Calculated properties

Crystal, Symmetry, Case, Functional, Median optical excitation energy [eV]
scheelite zirconium orthogermanate, -, -, HLE17, 8.553
LaAlSe2, Cm, at 3 GPa, HSE, 3.876
VPO5, P4/nmm, -, TASK, 6.923
In₄S₂Se₃Te, "Pm, no. 6", -, r2SCAN+D3(BJ), 4.423
ScInN2, Cmmm, 1 + 1 superlattice, GAM, 5.307
cubic Rb₂KYF₆, -, -, GGA-PBEsol, 14.81
BeHg₃SeTe₃, "Amm2, no. 38", at 3 GPa, TASK, 4.027
SrPbPI, "Pmm2, no. 25", -, r2SCAN+rVV10, 4.066